Calculated properties

r2SCAN gives Al14Ru (space group P4_2/mnm) a formation energy relative to the convex hull of 100 meV atom⁻¹, a cohesive energy of 3.83 eV/atom, a total DOS at the Fermi energy of 0.40 per eV per atom, a γ_bare of 14.2 mJ/(mol K²) and a ρ of 3.37 g/cm3.
r2SCAN predicts that RuNb3Hf2 (space group P6_3/mmc) has a formation energy relative to the convex hull of 59 meV atom⁻¹, a cohesive energy of 6.62 eV/atom, a total DOS at the Fermi energy of 0.54 per eV per atom, a γ_bare of 7.62 mJ/(mol K²), a ρ of 10.78 g/cm3 and an energy of formation including the spin-orbit interaction of -0.231 eV/atom.
r2SCAN predicts that Ga5Ru3La2 (space group Ibam) has a formation energy relative to the convex hull of 33 meV atom⁻¹, a cohesive energy of 4.64 eV/atom, a total DOS at the Fermi energy of 0.57 per eV per atom, a γ_bare of 13.3 mJ/(mol K²) and a ρ of 8.16 g/cm3.
r2SCAN gives Mg5CrRh6 (space group Immm) a formation energy relative to the convex hull of 5 meV atom⁻¹, a cohesive energy of 4.15 eV/atom, a total DOS at the Fermi energy of 0.48 per eV per atom, a γ_bare of 13.6 mJ/(mol K²) and a ρ of 7.56 g/cm3.
r2SCAN predicts that Pt5B2 (space group C2/c) has a formation energy relative to the convex hull of 38 meV atom⁻¹, a cohesive energy of 6.05 eV/atom, a total DOS at the Fermi energy of 0.37 per eV per atom, a γ_bare of 6.02 mJ/(mol K²), a ρ of 17.63 g/cm3 and an energy of formation including the spin-orbit interaction of -0.180 eV/atom.
r²SCAN+U predicts that RuFe2Sr3O9 (space group P4/mmm) has a formation energy relative to the convex hull of 37 meV atom⁻¹, a total DOS at the Fermi energy of 0.06 per eV per atom, a γ_bare of 2.2 mJ/(mol K²) and a ρ of 5.74 g/cm3.
r2SCAN gives Sc5Mg2Ir2In (space group P4/mbm) a formation energy relative to the convex hull of 90 meV atom⁻¹, a cohesive energy of 4.57 eV/atom, a total DOS at the Fermi energy of 0.77 per eV per atom, a γ_bare of 18.2 mJ/(mol K²), a ρ of 5.78 g/cm3 and an energy of formation including the spin-orbit interaction of -0.545 eV/atom.
r2SCAN predicts that In5Ir2Sc4 (space group P2/m) has a formation energy relative to the convex hull of 9 meV atom⁻¹, a cohesive energy of 4.53 eV/atom, a total DOS at the Fermi energy of 0.54 per eV per atom, a γ_bare of 14.0 mJ/(mol K²), a ρ of 8.12 g/cm3 and an energy of formation including the spin-orbit interaction of -0.679 eV/atom.
r2SCAN gives Sc12Ni5Al (space group Immm) a formation energy relative to the convex hull of 4 meV atom⁻¹, a cohesive energy of 4.52 eV/atom, a total DOS at the Fermi energy of 0.93 per eV per atom, a γ_bare of 39.4 mJ/(mol K²) and a ρ of 4.08 g/cm3.
r²SCAN+rVV10 gives Bi2SnAs3 (space group I4/mmm) a formation energy relative to the convex hull of 52 meV atom⁻¹, a cohesive energy of 2.97 eV/atom, a total DOS at the Fermi energy of 0.39 per eV per atom, a γ_bare of 5.46 mJ/(mol K²), a ρ of 8.24 g/cm3 and an energy of formation including the spin-orbit interaction of 0.031 eV/atom.
r2SCAN predicts that Ti2Pd2Au2InAl (space group P-4m2) has a formation energy relative to the convex hull of 60 meV atom⁻¹, a cohesive energy of 4.37 eV/atom, a total DOS at the Fermi energy of 0.52 per eV per atom, a γ_bare of 9.84 mJ/(mol K²), a ρ of 10.66 g/cm3 and an energy of formation including the spin-orbit interaction of -0.582 eV/atom.
r2SCAN predicts that La6ScIn5 (space group P2/m) has a formation energy relative to the convex hull of 66 meV atom⁻¹, a cohesive energy of 3.82 eV/atom, a total DOS at the Fermi energy of 0.80 per eV per atom, a γ_bare of 22.7 mJ/(mol K²) and a ρ of 6.58 g/cm3.
r2SCAN predicts that Fe2TiZr (space group P4/mmm) has a formation energy relative to the convex hull of 106 meV atom⁻¹, a cohesive energy of 5.01 eV/atom, a total DOS at the Fermi energy of 0.81 per eV per atom, a γ_bare of 7.64 mJ/(mol K²) and a ρ of 6.86 g/cm3.
r2SCAN predicts that ZnFe4Nb (space group F-43m) has a formation energy relative to the convex hull of 71 meV atom⁻¹, a cohesive energy of 4.42 eV/atom, a total DOS at the Fermi energy of 0.41 per eV per atom, a γ_bare of 5.88 mJ/(mol K²) and a ρ of 8.20 g/cm3.
r2SCAN predicts that CmPdCuSi2 (space group I-4m2) has a formation energy relative to the convex hull of 0.0 meV atom⁻¹, a cohesive energy of 4.96 eV/atom, a total DOS at the Fermi energy of 0.33 per eV per atom, a γ_bare of 0.93 ×10⁻⁴ k_B/K per atom, a ρ of 9.42 g/cm3 and a total moment μ_tot of 0.00 μB per formula unit.
r2SCAN predicts that GaTa3 (space group Cmcm) has a formation energy relative to the convex hull of 49 meV atom⁻¹, a cohesive energy of 6.86 eV/atom, a total DOS at the Fermi energy of 0.39 per eV per atom, a γ_bare of 3.64 mJ/(mol K²), a ρ of 14.87 g/cm3 and an energy of formation including the spin-orbit interaction of -0.190 eV/atom.
r2SCAN predicts that Ag4Sc5La (space group P4/mmm) has a formation energy relative to the convex hull of 38 meV atom⁻¹, a cohesive energy of 3.74 eV/atom, a total DOS at the Fermi energy of 0.86 per eV per atom, a γ_bare of 20.4 mJ/(mol K²) and a ρ of 5.97 g/cm3.
r2SCAN predicts that Zr2ScN3 (space group Immm) has a formation energy relative to the convex hull of 2 meV atom⁻¹, a cohesive energy of 7.01 eV/atom, a total DOS at the Fermi energy of 0.26 per eV per atom, a γ_bare of 3.60 mJ/(mol K²) and a ρ of 6.31 g/cm3.
r2SCAN predicts that Rh4Mn3Sb (space group I4/mmm) has a formation energy relative to the convex hull of 0.0 meV atom⁻¹, a cohesive energy of 4.78 eV/atom, a total DOS at the Fermi energy of 0.20 per eV per atom, a γ_bare of 3.76 mJ/(mol K²), a ρ of 9.87 g/cm3 and an energy of formation including the spin-orbit interaction of -0.525 eV/atom.
r2SCAN gives ZnCo3Zr4 (space group Pmm2) a formation energy relative to the convex hull of 90 meV atom⁻¹, a cohesive energy of 5.03 eV/atom, a total DOS at the Fermi energy of 0.61 per eV per atom, a γ_bare of 11.52 mJ/(mol K²) and a ρ of 7.41 g/cm3.
r2SCAN predicts that Sn2CoSc (space group Cmcm) has a formation energy relative to the convex hull of 65 meV atom⁻¹, a cohesive energy of 4.11 eV/atom, a total DOS at the Fermi energy of 0.39 per eV per atom, a γ_bare of 3.72 mJ/(mol K²), a ρ of 7.46 g/cm3 and an energy of formation including the spin-orbit interaction of -0.294 eV/atom.
r2SCAN predicts that BiNb2O6 (space group C2/m) has a formation energy relative to the convex hull of 115 meV atom⁻¹, a cohesive energy of 5.98 eV/atom, a total DOS at the Fermi energy of 0.13 per eV per atom, a γ_bare of 2.79 mJ/(mol K²), a ρ of 6.37 g/cm3 and an energy of formation including the spin-orbit interaction of -2.364 eV/atom.
r2SCAN gives Ca3Pt2Ge2 (space group Pbcm) a formation energy relative to the convex hull of 0.0 meV atom⁻¹, a cohesive energy of 4.61 eV/atom, a total DOS at the Fermi energy of 0.36 per eV per atom, a γ_bare of 6.02 mJ/(mol K²), a ρ of 7.10 g/cm3 and an energy of formation including the spin-orbit interaction of -0.966 eV/atom.
r2SCAN predicts that Sc2Mn3Ni (space group P63/mmc) has a formation energy relative to the convex hull of 27 meV atom⁻¹, a cohesive energy of 3.95 eV/atom, a total DOS at the Fermi energy of 0.82 per eV per atom, a γ_bare of 11.64 mJ/(mol K²) and a ρ of 5.47 g/cm3.
r²SCAN+rVV10 predicts that BiAg3Te4 (space group C2/m) has a formation energy relative to the convex hull of 42 meV atom⁻¹, a cohesive energy of 2.85 eV/atom, a total DOS at the Fermi energy of 0.38 per eV per atom, a γ_bare of 7.12 mJ/(mol K²), a ρ of 7.96 g/cm3 and an energy of formation including the spin-orbit interaction of -0.065 eV/atom.
r2SCAN predicts that Al3Ag5Mg2 (space group C2/m) has a formation energy relative to the convex hull of 93 meV atom⁻¹, a cohesive energy of 2.90 eV/atom, a total DOS at the Fermi energy of 0.25 per eV per atom, a γ_bare of 5.9 mJ/(mol K²) and a ρ of 6.17 g/cm3.
r²SCAN+U+rVV10 predicts that CoIF2 (space group C2/m) has a formation energy relative to the convex hull of 161 meV atom⁻¹, a total DOS at the Fermi energy of 0.14 per eV per atom, a γ_bare of 1.32 mJ/(mol K²), a ρ of 5.20 g/cm3 and an energy of formation including the spin-orbit interaction of -1.596 eV/atom.
r2SCAN predicts that NiCoHfSc (space group F-43m) has a formation energy relative to the convex hull of 66 meV atom⁻¹, a cohesive energy of 5.32 eV/atom, a total DOS at the Fermi energy of 0.70 per eV per atom, a γ_bare of 6.60 mJ/(mol K²), a ρ of 8.97 g/cm3 and an energy of formation including the spin-orbit interaction of -0.379 eV/atom.
r2SCAN predicts that InRh4Ca (space group F-43m) has a formation energy relative to the convex hull of 85 meV atom⁻¹, a cohesive energy of 4.68 eV/atom, a total DOS at the Fermi energy of 0.72 per eV per atom, a γ_bare of 10.26 mJ/(mol K²) and a ρ of 9.28 g/cm3.
r2SCAN gives Zn2PdMgBa (space group Imm2) a formation energy relative to the convex hull of 73 meV atom⁻¹, a cohesive energy of 2.51 eV/atom, a total DOS at the Fermi energy of 0.47 per eV per atom, a γ_bare of 5.50 mJ/(mol K²) and a ρ of 5.82 g/cm3.
r2SCAN gives MgSr6Ba (space group Amm2) a formation energy relative to the convex hull of 34 meV atom⁻¹, a cohesive energy of 1.81 eV/atom, a total DOS at the Fermi energy of 0.74 per eV per atom, a γ_bare of 13.84 mJ/(mol K²) and a ρ of 2.72 g/cm3.
r2SCAN predicts that YbPu(BO3)2 (space group R-3) has a formation energy relative to the convex hull of 6 meV atom⁻¹, a cohesive energy of 6.61 eV/atom, a total DOS at the Fermi energy of 0.85 per eV per atom, a γ_bare of 20.1 mJ/(mol K²), a ρ of 7.22 g/cm3 and an energy of formation including the spin-orbit interaction of -3.142 eV/atom.